DFT results

- GaTe (space group R3m): PET-OMat-S+D3(BJ) (machine-learned potential) unit cell volume (hexagonal axes) 357.2 Å³, number of formula units Z 6, volume per atom 29.77 Å³
- MgZn7In8Al8O32 (space group Fmm2, #42): r²SCANh unit cell volume (224 atoms) 2558 Å³
- PtSe (space group R3m, #160): HSE06 unit cell volume (hexagonal axes) 341.1 Å³, number of atoms in the cell 18, volume per atom 18.95 Å³
- IrNi3Si4 (space group Pm, #6): PBEsol unit cell volume (Z = 1) 100.0 Å³
- In2Al3AsP4 (space group R3m, #160): HSE06 unit cell volume (hexagonal axes) 688.8 Å³, number of formula units Z 3
- rutile SnO2 (space group P42/mnm): PBE unit cell volume (Z = 2) 75.70 Å³
- CsGaUI6 (space group P-31c, #163): r²SCAN+U unit cell volume 967.9 Å³, number of formula units Z 2, volume per atom 53.77 Å³
- CoNiGe4 (space group R-3m, #166): PBEsol unit cell volume (hexagonal axes, Z = 3) 266.2 Å³, volume per atom 14.79 Å³
- Zn4Cu3 (space group I4/mmm): HSE06 (remark: doubtful: it relaxed to a cell whose proportions differ from the given one's by over 8%) unit cell volume (Z = 2) 187.0 Å³, volume per atom 13.35 Å³
- LiHfIrPb (space group F-43m): vdW-DF-cx unit cell volume 276.8 Å³, number of atoms in the cell 16
- SrPtPoO6 (space group P312): r²SCAN+D3(BJ) unit cell volume (Z = 1) 133.3 Å³
- niobium dioxide (space group Pa-3, #205): r2SCAN unit cell volume (12 atoms) 129.0 Å³
- Sn2SiGeO8 (space group Pmmm, #47): MACE-MPA-0 (machine-learned potential) unit cell volume 129.6 Å³, number of formula units Z 1
- PbZnTe2 (space group R-3m, #166): MACE-MPA-0 (machine-learned potential) unit cell volume (hexagonal axes) 350.3 Å³, number of formula units Z 3, volume per atom 29.19 Å³
- TlICl4 (space group C2/c): r2SCAN unit cell volume (24 atoms) 823.0 Å³, volume per atom 34.29 Å³
- Sr16Co7SnTe8O48 (space group P-1, #2): r²SCAN+U unit cell volume 1030 Å³, number of formula units Z 1, volume per atom 12.87 Å³